Computed values

PdCs2H6 in Fm-3m; r²SCAN shifted to the HSE06 gap; energy at which direct absorption first reaches 10 per micrometre: 4.78 eV; direct-transition absorption coefficient α(589 nm): 0.00 per μm; theoretical maximum power conversion efficiency of a 0.5 μm thick solar cell from direct absorption: 0.0 %
In6Se7 in P21/m, point defect H_i, in the growth that favours it most; r²SCAN+rVV10 with HSE06 band edges (remark: further charges may be stable); defect formation energy at the valence band maximum (q = +1): 1.25 eV
LiSCN in Pnma, (111) surface, ending in half a plane of N over C; r2SCAN; mean in-plane tensile surface stress: 0.1 N/m
Cu2CdSiTeSe3 in Cm, interstitial H, in the growth that favours it most; r²SCAN with HSE06 band edges; defect formation energy at the valence band maximum (q = +1): 1.08 eV; defect formation energy at the valence band maximum (q = -1): 2.40 eV
ordered Ba0.8Sr0.2Te in R-3m; r²SCAN+rVV10; Pugh's ductility index (B/G): 1.72; speed of sound (longitudinal): 3.41 km s⁻¹; transverse sound velocity: 1.95 km s⁻¹; mean acoustic wave velocity: 2.17 km s⁻¹; Debye temperature TD: 186 K; minimum phonon thermal conductivity: 0.34 W/(m K)
Ru3Ta2 in I4/mmm; r²SCAN-L (remark: doubtful: it includes the strain energy of another functional's geometry); formation energy per atom: -0.3 eV/atom
Sc4AsP2Te in Cmmm; r2SCAN (remark: without LO-TO splitting); highest optical phonon frequency at Γ: 301 cm-1
Ba2OTe in P4/nmm, -2% biaxial strain in the (001) plane; PBEsol; hole conductivity effective mass (directional harmonic mean): 0.425 m₀; median optical transition energy: 5.238 eV; E_strain: 8.784 meV atom⁻¹; half-trace of the in-plane stress tensor (compression negative): -2.276 GPa